Simulation summary

| compound | space group | method | result |
|---|---|---|---|
| L12 Ni3Ge | Pm-3m | DFT (PBEsol) | volume of the unit cell (4 atoms) 43.93 Å³ |
| orthorhombic CuHfMoS4 | Imma | HSE06 hybrid DFT | unit cell volume (28 atoms) 541.8 Å³ |
| monoclinic Ga3AlP2As2 | Cm | DFT (PBE) | conventional cell volume 361.7 Å³; number of formula units Z 2; volume per atom 22.61 Å³ |
| monoclinic BaSe2 | C2/c | r²SCANh | unit-cell volume 404.5 Å³; number of formula units Z 4 |
| orthorhombic Mg2Pd | Pnma | DFT (PBE) | unit-cell volume (12 atoms) 215.9 Å³ |
| monoclinic Mg2ZrCr | C2/m | r2SCAN meta-GGA | unit cell volume (Z = 4) 327.0 Å³; volume per atom 20.44 Å³ |
| rhombohedral LaGaTe2 | R-3m | r²SCAN+rVV10 | volume of the conventional unit cell (hexagonal axes, Z = 3) 406.7 Å³ |
| In3Al | Cmmm | vdW-DF-cx | unit cell volume 190.8 Å³; number of formula units Z 2 |